Computed values

LDA run on HfSSe (P3m1) finished: volume of the conventional unit cell = 65.82 Å³, number of formula units Z = 1, volume per atom = 21.94 Å³
r2SCAN run on CoRu₇ (P6̄m2) finished: cell volume V = 105.7 Å³, number of formula units Z = 1, volume per atom = 13.22 Å³
r2SCAN+D3(BJ) run on ZrTeS4 (C2/m) finished: unit cell volume = 284.8 Å³, number of atoms in the cell = 12
TM run on CuRh₂Si (Fm3̄m) finished: conventional cell volume (16 atoms) = 198.7 Å³
PBEsol run on MoRh6Ga (P4/mmm) finished: volume of the conventional unit cell (Z = 1) = 109.5 Å³
r2SCAN run on GaCu₃TiTa (Amm2) finished: cell volume (Z = 2) = 169.2 Å³
PBEsol run on Ca₄TeSI₂ (P2/m) finished: unit cell volume (8 atoms) = 229.9 Å³
r2SCAN+D3(BJ) run on CuYP₂S₆ (P3̄1c) finished: cell volume V (Z = 2) = 421.3 Å³, volume per atom = 21.06 Å³
r2SCAN run on MoTi₅Sb₂ (I4/mcm) finished: volume of the unit cell (Z = 4) = 579.5 Å³
r2SCAN run on Ga₂Zr₃ (P4/mbm) finished: cell volume = 199.9 Å³, number of atoms in the cell = 10
PBE run on BiNiCuAg (F4̄3m) finished: volume of the unit cell = 277.6 Å³, number of atoms in the cell = 16, volume per atom = 17.35 Å³
LDA run on COS (R3m) finished: unit cell volume (hexagonal axes) = 160.1 Å³, number of atoms in the cell = 9
PBEsol run on Ni₅ZrSc₄ (P4/mmm) finished: cell volume V (Z = 1) = 153.9 Å³
PBEsol run on HgMn₂C (R3̄m) finished: unit-cell volume (hexagonal axes, 12 atoms) = 147.6 Å³
SevenNet-l3i5 (machine-learned potential) run on SnTlF₃ (Pm3̄m) finished: unit cell volume = 105.0 Å³, number of formula units Z = 1
HSE06 run on Sn₂Ir₃Sc₂ (R3m) finished: cell volume (hexagonal axes, 21 atoms) = 382.2 Å³, volume per atom = 18.20 Å³
PBEsol run on Mg₄SSeTe₂ (Pm) finished: unit cell volume = 228.2 Å³, number of formula units Z = 1
AM05 run on Pt₂Ti₂SiGe (P4̄m2) finished: unit-cell volume = 101.3 Å³, number of atoms in the cell = 6
rVV10 run on Ga₂In₂S₃Se (R3m) finished: cell volume (hexagonal axes, 24 atoms) = 617.8 Å³
r2SCAN run on CuAgIr₄ (Amm2) finished: unit cell volume = 171.5 Å³, number of atoms in the cell = 12
HSE06 run on Cu₂Cd₂Ca₃As₄ (P3̄m1) finished: cell volume (Z = 1) = 241.3 Å³, volume per atom = 21.93 Å³
PET-OMat-S (machine-learned potential) run on Au₃Pd₄Cr (I4/mmm) finished: conventional cell volume (16 atoms) = 258.1 Å³, volume per atom = 16.13 Å³
r2SCAN run on Ga₇Ti (Fm3̄m) finished: unit cell volume (Z = 4) = 530.2 Å³
PET-MAD-S 1.6 (machine-learned potential) run on GaPtLa (P6̄2m) finished: unit cell volume = 197.7 Å³, number of formula units Z = 3, volume per atom = 21.97 Å³
r2SCAN run on RaF₂ (Fm3̄m) finished: volume of the unit cell (12 atoms) = 261.0 Å³, volume per atom = 21.75 Å³
PET-MAD-S 1.6 (machine-learned potential) run on Pd₈NbHf₃ (Immm) finished: volume of the conventional unit cell = 397.1 Å³, number of formula units Z = 2
PBEsol run on GaAlCu₂STe₃ (P1) finished: unit cell volume = 195.3 Å³, number of formula units Z = 1
r2SCAN+U run on Cr₃F₈ (Cmmm) finished: volume of the unit cell = 359.5 Å³, number of atoms in the cell = 22, volume per atom = 16.34 Å³
PBEsol run on Pb2CdSnS4 (Imm2) finished: unit cell volume = 763.0 Å³, number of atoms in the cell = 32, volume per atom = 23.84 Å³
r2SCAN+rVV10 run on hydrohalite (NaCl·2H₂O) finished: unit cell volume (Z = 4) = 365.8 Å³
r2SCAN+rVV10 run on C₂H₈AgAsF₆N₂ (Pnma) finished: volume of the unit cell (Z = 4) = 813.6 Å³
PBE+D3 run on PbCdCa (P6̄2m) finished: unit-cell volume (9 atoms) = 249.9 Å³